Computed values

compound & space group & method & ΔH$_{f}$ [eV per atom] \\
\hline
Sc6CrIr5 & Immm & PET-OMat-S (machine-learned potential) & -0.83 \\
Ba$_{2}$Y$_{2}$O$_{5}$ & C2/m & MACE-MPA-0 (machine-learned potential) & -3.18 \\